Computed values

## tetragonal Ba2LaRh [P4/nmm]
HSE06 results
remark: doubtful: it includes the strain energy of another functional's geometry
heat of formation: -0.42 eV/atom

## monoclinic Nb9Te2S3 [P2_1/m]
r2SCAN results
maximum ρλ over the transport axes: 55.1 ×10⁻¹⁶ Ω m²

## trigonal ScSiTe3 [P-31m], for T = 600 K
r2SCAN+rVV10 results
frequency at which the normalised accumulated lattice thermal conductivity for 100 nm crystallites reaches 50%: 41 cm^-1
frequency at which the normalised accumulated lattice thermal conductivity for 100 nm crystallites reaches 90%: 78 cm^-1

## orthorhombic NiSi [Pmmn], +1.12% shear deformation between [001] and [010]
WC results
density of electronic states g(E) within roughly 0.2 eV on either side of the Fermi level: 0.278 states/eV per atom
average electron speed at the Fermi level: 5.780 10⁵ m/s

## orthorhombic LiCu2O2 [Pnma]
r2SCAN results
elastic tensor component C44: 38.1 GPa
elastic tensor component C55: 38.8 GPa
elastic tensor component C66: 31.6 GPa

## orthorhombic Ti2Ni2Sn [Cmmm]
r2SCAN results
DOS at EF with SOC: 0.55 per eV per atom

## orthorhombic SrCu2ZnAl [Imm2]
r2SCAN results
interband ε2 at 0.5 eV: 44
interband ε2 at 0.75 eV: 39
interband ε2 at 1 eV: 39
interband ε2 at 1.25 eV: 32
interband ε2 at 1.5 eV: 23
interband ε2 at 2 eV: 13

## C5H4N2O2 [P21/m]
HSE06+D3(BJ) results
remark: without LO-TO splitting
ω_max(Γ): 3261 cm^-1

## monoclinic Ba2CeReO6 [C2/m]
r2SCAN+U shifted to the HSE06 gap results
static index of refraction (electronic only): 2.63
high-frequency dielectric constant: 6.93
refractive index at 589 nm: 3.13
birefringence Δn at long wavelengths: 0.104
Δn at 589 nm: 1.426
threshold energy for direct absorption of 1 per micrometer: 1.50 eV

## monoclinic Sr2LaScO5 [P2_1]
r2SCAN results
mass per unit volume: 5.22 g/cm^3
signed distance to the hull of all other phases (positive above): 45 meV/atom
cohesive energy (E_coh): 6.27 eV/atom

## Ti4CdAg [Pmmn]
HSE06 results
remark: without LO-TO splitting
ω_max(Γ): 305 cm^-1

## tetragonal CuIn3P2Te2 [P-4m2]
r2SCAN+rVV10 results
convex hull distance ΔE_hull: 12 meV/atom
cohesive energy (E_coh): 3.35 eV/atom
mass per unit volume: 5.46 g/cm^3
spin-orbit-corrected formation energy per atom: -0.328 eV/atom

## monoclinic Li2SeO4·H2O [P2_1]
r2SCAN results
B/G: 1.28
P-wave velocity VP: 4.17 km s⁻¹
transverse wave speed cT: 2.58 km s⁻¹
mean sound velocity vm: 2.84 km s⁻¹
ΘD: 378 K
minimum lattice thermal conductivity: 1.0 W/(m K)

## Rb2Pu2SnSe6 [C2/m]
r2SCAN+rVV10 results
average atomic basin volume of rubidium from Bader analysis: 29.6 Å^3
average atomic basin volume of plutonium from Bader analysis: 21.7 Å^3
average atomic basin volume of tin from Bader analysis: 17.6 Å^3
average atomic basin volume of selenium from Bader analysis: 37.9 Å^3

## SrCa2YS4 [P2/m]
r2SCAN results
distance between the nearest calcium and sulfur atoms: 2.81 Å
distance between the nearest yttrium and sulfur atoms: 2.81 Å
distance between the nearest strontium and sulfur atoms: 2.91 Å

## orthorhombic Ta5CN4 [Amm2]
r2SCAN results
heat of formation: -1.14 eV/atom